r2SCAN predicts that Na3CaMnO5 (P1) has a volume of the unit cell of 120.4 Å³ and a number of formula units Z of 1.